DFT results

Calculations on Ni₆InAs (#123) with GGA-PBE yield a cell volume of 98.45 Å³ and a number of formula units Z of 1.

Calculations on W₃Ti (#123) with PET-OMAD-S (machine-learned potential) yield a cell volume of 62.17 Å³ and a number of formula units Z of 1.

Calculations on VAu₄ (#87) with GGA-PBEsol yield a cell volume (Z = 2) of 165.5 Å³.

Calculations on Mo₄CoB₃ (#140) with r²SCAN yield a cell volume (32 atoms) of 350.1 Å³ and a volume per atom of 10.94 Å³.

With r²SCAN+U+rVV10, we obtain for Na3Cu2V3F22 (P-1) a cell volume of 375.0 Å³ and a number of atoms in the cell of 30.

With r²SCAN+D3(BJ)+SOC, we obtain for Cs₂KWF₆ (#225) a cell volume of 765.9 Å³, a number of atoms in the cell of 40 and a volume per atom of 19.15 Å³.

Calculations on MoRhNi (#194) with GGA-PBEsol yield a cell volume of 78.88 Å³ and a number of formula units Z of 2.

Calculations on Mg6SeSTe4 (P3) with LDA yield a cell volume of 350.7 Å³ and a number of atoms in the cell of 12.